Calculated properties

compound & symmetry & method & total magnetic moment [μB per formula unit] \\
\hline
ZrNbMn$_2$ & #123 & DFT (LDA) & 0.00 \\